When orthorhombic Cs2Mn3S4 (C222) is calculated with r2SCAN, the largest atom-resolved magnetic moment is 4.11 μ_B, the magnetization is 0.25 T and the energetic preference for ferromagnetism over the lowest-lying alternative ordering is -346 meV per magnetic atom.